{"formula": "hexagonal CoGe3La2", "sg": "P6/mmm", "xc": "r2SCAN meta-GGA", "elastic constant (C11) [GPa]": 185, "elastic constant (C12) [GPa]": 51.1, "elastic constant (C13) [GPa]": 38.0, "elastic constant (C33) [GPa]": 132, "elastic constant (C44) [GPa]": 54.6}
{"formula": "orthorhombic CILa2N3", "sg": "Cmmm", "xc": "r2SCAN + spin-orbit coupling", "valence spin splitting [meV]": 0.00, "valence spin splitting coefficient α [eV Å]": 0.00, "conduction spin splitting [meV]": 0.00, "conduction spin splitting coefficient α [eV Å]": 0.00}
{"formula": "cubic BaMnO6SrZr", "sg": "F-43m", "case": "120° spin spiral", "xc": "DFT (PBEsol)", "net moment [μB/atom]": 0.00}
{"formula": "Hf2Zr2NbS10", "sg": "P3m1", "case": "at 0.5 GPa", "xc": "rev-vdW-DF2", "volume [Å³/atom]": 21.3}